Calculated properties

tetragonal NbWGe in P4/nmm / revTPSS / volume of the conventional unit cell (Z = 2): 97.61 Å³
orthorhombic Sr₄TaSbN₂O₆ in Amm2 / r²SCAN / unit-cell volume: 413.4 Å³ / number of formula units Z: 2